At the r2SCAN+SOC level, p-type carriers in η-Ta2N3 (remark: The undoped crystal's own electrons and holes change the coefficient by 10 μV/K or more up to 10²¹ per cm³ at 300 K, up to 10²¹ at 600 K and up to 10²¹ at 900 K, and the second set's often at heavier doping and lower temperature too. Those values hang on the overlap, and on giving electrons and holes the same relaxation time. r2SCAN can close a real gap. HSE06 gives these bands no gap) shows a Seebeck coefficient at 600 K (doping 1e+18 per cm³) of 11 μV/K, a Seebeck coefficient at 600 K (doping 1e+19 per cm³) of 11 μV/K, a Seebeck coefficient at 600 K (doping 1e+20 per cm³) of 11 μV/K and a Seebeck coefficient at 600 K (doping 1e+21 per cm³) of 9 μV/K.

At the HSE06+SOC level, electrons in SrGeWO6 [P312] shows a Seebeck coefficient at 600 K (doping 1e+18 per cm³) of -604 μV/K, a Seebeck coefficient at 600 K (doping 1e+19 per cm³) of -406 μV/K, a Seebeck coefficient at 600 K (doping 1e+20 per cm³) of -217 μV/K and a Seebeck coefficient at 600 K (doping 1e+21 per cm³) of -65 μV/K.

According to r2SCAN+SOC, p-type carriers in chalcopyrite ZnGeSb2 [#122] (remark: The undoped crystal's own electrons and holes change the coefficient by 10 μV/K or more up to 10¹⁸ per cm³ at 300 K, up to 10¹⁹ at 600 K and up to 10²⁰ at 900 K, and the second set's often at heavier doping and lower temperature too. Those values, of which some even have their sign reversed, hang on the gap, and on giving electrons and holes the same relaxation time. r2SCAN usually makes a gap too narrow. HSE06 gives these bands a gap of 0.47 eV) has a Seebeck coefficient at 600 K (doping 1e+18 per cm³) of -81 μV/K, a Seebeck coefficient at 600 K (doping 1e+19 per cm³) of 119 μV/K and a Seebeck coefficient at 600 K (doping 1e+20 per cm³) of 121 μV/K.

At the HSE06 level, CB electrons in Ba1 Dy2 O5 Pd1 [#127] shows a Seebeck coefficient at 600 K (doping 1e+18 per cm³) of -784 μV/K, a Seebeck coefficient at 600 K (doping 1e+19 per cm³) of -586 μV/K, a Seebeck coefficient at 600 K (doping 1e+20 per cm³) of -387 μV/K and a Seebeck coefficient at 600 K (doping 1e+21 per cm³) of -190 μV/K.

At the HSE06+SOC level, p-type carriers in As1 Ca1 Sb1 Sr1 Zn1 [#36] shows a Seebeck coefficient at 600 K (doping 1e+18 per cm³) of 449 μV/K, a Seebeck coefficient at 600 K (doping 1e+19 per cm³) of 263 μV/K and a Seebeck coefficient at 600 K (doping 1e+20 per cm³) of 122 μV/K.

According to r2SCAN+SOC, electrons in Y2Hf2O5S2 [I4/mmm] has a Seebeck coefficient at 600 K (doping 1e+18 per cm³) of -548 μV/K, a Seebeck coefficient at 600 K (doping 1e+19 per cm³) of -350 μV/K, a Seebeck coefficient at 600 K (doping 1e+20 per cm³) of -161 μV/K and a Seebeck coefficient at 600 K (doping 1e+21 per cm³) of -61 μV/K.

According to r2SCAN+SOC, CB electrons in Ca2 Ga1 Ge1 N1 [#11] (remark: The undoped crystal's own electrons and holes change the coefficient by 10 μV/K or more up to 10¹⁹ per cm³ at 300 K, up to 10²⁰ at 600 K and up to 10²⁰ at 900 K, and the second set's often at heavier doping and lower temperature too. Those values, of which some even have their sign reversed, hang on the gap, and on giving electrons and holes the same relaxation time. r2SCAN usually makes a gap too narrow. HSE06 gives these bands a gap of 0.42 eV) has a Seebeck coefficient at 600 K (doping 1e+18 per cm³) of 86 μV/K, a Seebeck coefficient at 600 K (doping 1e+19 per cm³) of 46 μV/K, a Seebeck coefficient at 600 K (doping 1e+20 per cm³) of -182 μV/K and a Seebeck coefficient at 600 K (doping 1e+21 per cm³) of -86 μV/K.

According to r2SCAN+SOC, CB electrons in Cu2 O3 Si1 [#44] (remark: The undoped crystal's own electrons and holes change the coefficient by 10 μV/K or more up to 10¹⁸ per cm³ at 900 K, and the second set's often at heavier doping and lower temperature too. Those values hang on the gap, and on giving electrons and holes the same relaxation time. r2SCAN usually makes a gap too narrow. HSE06 gives these bands a gap of 2.34 eV) has a Seebeck coefficient at 600 K (doping 1e+18 per cm³) of -522 μV/K, a Seebeck coefficient at 600 K (doping 1e+19 per cm³) of -326 μV/K, a Seebeck coefficient at 600 K (doping 1e+20 per cm³) of -147 μV/K and a Seebeck coefficient at 600 K (doping 1e+21 per cm³) of -42 μV/K.

At the r2SCAN+SOC level, CB electrons in F10 Nb1 Sb1 [#2] (remark: The electrons are so heavy that they may hop rather than move in bands, which the calculation assumes) shows a Seebeck coefficient at 600 K (doping 1e+18 per cm³) of -794 μV/K, a Seebeck coefficient at 600 K (doping 1e+19 per cm³) of -596 μV/K, a Seebeck coefficient at 600 K (doping 1e+20 per cm³) of -397 μV/K and a Seebeck coefficient at 600 K (doping 1e+21 per cm³) of -192 μV/K.

At the r2SCAN+SOC level, CB electrons in rhombohedral NdOF shows a Seebeck coefficient at 600 K (doping 1e+18 per cm³) of -708 μV/K, a Seebeck coefficient at 600 K (doping 1e+19 per cm³) of -510 μV/K, a Seebeck coefficient at 600 K (doping 1e+20 per cm³) of -312 μV/K and a Seebeck coefficient at 600 K (doping 1e+21 per cm³) of -118 μV/K.